First-principles data

Compound  Space group  Case  Theory  Ru isomer shift relative to Ru metal [mm/s]  Ru Mössbauer quadrupole coupling constant e²qQ [mm/s]  V_zz at the Ru nucleus [×10²¹ V/m²]  Ruthenium electric field gradient (EFG) asymmetry parameter
SrMgRu2Ge2  P4mm  99Ru Mössbauer spectrum  DFT (r2SCAN)  -0.50  0.49  6.35  0.36